First-principles data

[DFT-HSE06] Sn5AlYCa2Sr3O18 in P3: unit cell volume = 410.1 Å³, number of atoms in the cell = 30
[DFT-r2SCAN] BaAg3P in P3: unit cell volume (Z = 15) = 1727 Å³
[DFT-PBEsol] Tl4AsF in R-3m: unit cell volume (hexagonal axes, Z = 3) = 459.3 Å³, volume per atom = 25.52 Å³
[optB88-vdW] NaK3Te2 in P-4m2: unit cell volume = 250.9 Å³, number of formula units Z = 1, volume per atom = 41.82 Å³
[DFT-HSE06] AuCs2P in Cmcm: unit cell volume (16 atoms) = 570.8 Å³
[DFT-PBEsol] BiAgBa in P63/mmc: unit cell volume = 191.8 Å³, number of formula units Z = 2
[MS2] AgAuSrBa in F-43m: unit cell volume (Z = 4) = 483.9 Å³, volume per atom = 30.24 Å³
[GFN1-xTB (tight binding)] B5N2As3 in Imm2: unit cell volume (Z = 2) = 200.8 Å³
[PBE+D3(BJ)] ScSbSe2Te in R3m: unit cell volume (hexagonal axes) = 392.2 Å³, number of atoms in the cell = 15, volume per atom = 26.14 Å³
[PET-OMAD-S (machine-learned potential)] Ru4Mo3W in P-6m2: unit cell volume = 114.8 Å³, number of atoms in the cell = 8, volume per atom = 14.35 Å³
[PET-OMAD-S (machine-learned potential)] Ga4ZnAs4S in R3m: unit cell volume (hexagonal axes, 30 atoms) = 662.4 Å³
[DFT-r2SCAN] In2AuBa in Cmcm: unit cell volume = 459.5 Å³, number of atoms in the cell = 16